ZrNbTi2Si4 [Pm]; optPBE-vdW; unit cell volume 127.9 Å³; number of atoms in the cell 8
ScAu<sub>5</sub> [F-43m, No. 216]; SevenNet-0 (machine-learned potential); unit cell volume (Z = 4) 462.6 Å³
Zr<sub>2</sub>Ni [I4/mcm, No. 140]; MACE-MPA-0 (machine-learned potential); unit cell volume 224.4 Å³; number of atoms in the cell 12
MnFe3SiN5 [Cc]; DFT (r2SCAN); unit cell volume 438.0 Å³; number of formula units Z 4; volume per atom 10.95 Å³
MgSbSe<sub>2</sub>Br [C2/m, No. 12]; PET-OMat-S (machine-learned potential); unit cell volume 548.3 Å³; number of atoms in the cell 20
WSi<sub>2</sub>O<sub>6</sub> [C2/c, No. 15]; r2SCAN+U; unit cell volume (Z = 4) 444.6 Å³; volume per atom 12.35 Å³
ordered Sr<sub>0.5</sub>Ca<sub>0.5</sub>SnO<sub>3</sub> [P4/mmm, No. 123]; DFT (PBEsol); unit cell volume 132.2 Å³; number of atoms in the cell 10
Ga<sub>3</sub>In<sub>2</sub>Sb<sub>5</sub> [Imm2, No. 44]; PET-MAD-S 1.6 (machine-learned potential); unit cell volume 625.1 Å³; number of formula units Z 2
NiSi [Pmmn]; DFT (PBEsol); unit cell volume 45.26 Å³; number of atoms in the cell 4
B2 MnNi [Pm-3m]; AM05; unit cell volume 23.57 Å³; number of atoms in the cell 2
Ca<sub>3</sub>Zn<sub>2</sub>Si<sub>4</sub> [C2/m, No. 12]; DFT (r2SCAN); unit cell volume (Z = 2) 376.3 Å³
Y<sub>4</sub>GeBiTe<sub>2</sub> [P2/m, No. 10]; DFT (r2SCAN); unit cell volume 233.5 Å³; number of atoms in the cell 8
Ag<sub>2</sub>SiSe<sub>3</sub> [Cmc2<sub>1</sub>, No. 36]; DFT (PBEsol); unit cell volume 573.8 Å³; number of atoms in the cell 24
GeV<sub>2</sub>MoO<sub>10</sub> [P2<sub>1</sub>, No. 4]; r2SCAN+U; unit cell volume (28 atoms) 415.8 Å³; volume per atom 14.85 Å³
V<sub>2</sub>WMoSi<sub>4</sub> [Pmm2, No. 25]; AM05; unit cell volume 108.9 Å³; number of formula units Z 1
MnV<sub>3</sub>Cr<sub>3</sub>Ru [Pmmm, No. 47]; OFR2; unit cell volume 95.75 Å³; number of atoms in the cell 8; volume per atom 11.97 Å³